## NiSi2 on a Si(110) substrate, with P segregated at the interface
r2SCAN with HSE06 band edges results
remark: this method failed its lab check
φ_Bn: 0.24 eV
φ_Bp: 0.88 eV

## CuPd(110) on Pb-ended PbTiO3(100) (tetragonal perovskite structure)
r2SCAN+rVV10 with HSE06 band edges results
φ_Bn: 1.55 eV

## InGaSb2 covered by amorphous SiO2
r2SCAN with hybrid band edges results
remark: a learned potential made the glass; this method failed its lab check
conduction band offset (SiO2 relative to InGaSb2): 4.478 eV
valence band offset (barrier for holes): 5.232 eV

## Pnma Ni2Si(001) on P42/ncm AuI(001)
r2SCAN+rVV10 with HSE06 band edges results
remark: this method failed a lab check: a barrier's change between two metals on one substrate
φ_Bn: 1.30 eV
φ_Bp: 0.80 eV

## YZn(110) [Pm-3m]/ThSiO4(110) [I41/amd] interface
r2SCAN+rVV10 with HSE06 band edges results
remark: this method failed a lab check: a barrier's change between two metals on one substrate
φ_Bn: 1.34 eV
φ_Bp: 5.46 eV

## NbPd3 on a diamond(110) substrate
r2SCAN with HSE06 band edges results
remark: this method failed its lab check
φ_Bn: 4.29 eV
φ_Bp: 1.00 eV

## Zn(0001) on TiO2(101) (anatase structure)
r2SCAN+rVV10 with HSE06 band edges results
φ_Bn: 0.12 eV

## P63/mmc Er(10-10) on P63/mmc SrCuAs(11-20), fit 3
r2SCAN+rVV10 with HSE06 band edges results
remark: this method failed a lab check: a barrier's change between two metals on one substrate; 4f levels left out
φ_Bn: 0.338 eV
φ_Bp: 0.186 eV

## Be4B on ZnTe(110)
r2SCAN with HSE06 band edges results
remark: this method failed its lab check
φ_Bn: 0.63 eV
φ_Bp: 1.33 eV

## Pt5Ga3 on a 3C-SiC(100) substrate
r2SCAN with HSE06 band edges results
remark: this method failed its lab check
φ_Bn: 0.68 eV
φ_Bp: 1.54 eV

## Fm-3m Co2FeAl(111) on R-3m CdCl2(0001)
r2SCAN+rVV10 with HSE06 band edges results
remark: this method failed a lab check: a barrier's change between two metals on one substrate
φ_Bn: 0.141 eV
φ_Bp: 4.72 eV

## YCu5 on a diamond(100) substrate
r2SCAN with HSE06 band edges results
remark: this method failed its lab check
φ_Bn: 4.34 eV
φ_Bp: 0.96 eV